Simulation summary

Within r²SCAN, cubic Cu3N [Pm-3m] is found to have a conventional cell volume (4 atoms) of 54.30 Å³.
Within PET-OMat-S (machine-learned potential), tetragonal CaPb4S5 [I4/m] is found to have a conventional cell volume of 528.7 Å³ and a number of atoms in the cell of 20.
Fe2Zn2OTe3 [C222] was studied in HSE (remark: doubtful: it relaxed to a cell whose proportions differ from the given one's by over 8%), where its conventional cell volume equals 380.3 Å³ and its number of formula units Z equals 2.
trigonal AlSBr [P3m1] was studied in HSE06+D3, where its conventional cell volume (Z = 1) equals 76.58 Å³ and its volume per atom equals 25.53 Å³.
Ba2Si3O8 [P21/c] was studied in GGA-PBEsol, where its conventional cell volume equals 807.4 Å³ and its number of formula units Z equals 4.
Ti3Ni2Al3 [P-62m] was studied in r²SCAN, where its conventional cell volume equals 117.7 Å³, its number of atoms in the cell equals 8 and its volume per atom equals 14.71 Å³.
Rb3LaCe2S6 [C2/m] was studied in r2SCAN+rVV10, where its conventional cell volume equals 716.4 Å³, its number of formula units Z equals 2 and its volume per atom equals 29.85 Å³.
Within MACE-MPA-0 (machine-learned potential), monoclinic NbWO4 [P2_1/c] is found to have a conventional cell volume (12 atoms) of 137.2 Å³.
BeGeN2 [I-42d] was studied in LDA, where its conventional cell volume (16 atoms) equals 143.2 Å³.
Within r2SCAN+rVV10, monoclinic HfFe3Ag2As4 [P2_1/m] is found to have a conventional cell volume (Z = 8) of 1335 Å³.
Within r2SCAN+rVV10, monoclinic PdICl [Pc] is found to have a conventional cell volume of 325.6 Å³, a number of formula units Z of 4 and a volume per atom of 27.13 Å³.
Sc3Ru4Zn [R-3m] was studied in GGA-PBEsol, where its conventional cell volume (hexagonal axes) equals 364.4 Å³, its number of formula units Z equals 3 and its volume per atom equals 15.18 Å³.